DFT results

When LuO(SH) (P4/nmm) is calculated with r2SCAN+rVV10, the ΔE_f is -2.21 eV per atom. When Rb2TeBr2Cl4 (I4/m) is calculated with r2SCAN+rVV10, the ΔE_f is -1.43 eV per atom. We ran r2SCAN+rVV10 on K2BaSnTe4 (I-42m) and found that its ΔE_f is -1.16 eV per atom. When YAs2O4Cl (P2/c) is calculated with r2SCAN+D4, the ΔE_f is -2.17 eV per atom. When CaGaN (P4/nmm) is calculated with r2SCAN+rVV10, the ΔE_f is -0.91 eV per atom. When InS (R-3m) is calculated with r2SCAN+rVV10, the ΔE_f is -0.61 eV per atom. Experiment gives InS (Pnnm) a formation enthalpy of -138.1 kJ/mol, or -0.7157 eV/atom (298.15 K). We ran DFT-PBEsol on Ca3TeO6 (R3) and found that its ΔE_f is -2.45 eV per atom. We ran r2SCAN+rVV10 on InCrS2 (Cm) and found that its ΔE_f is -0.80 eV per atom.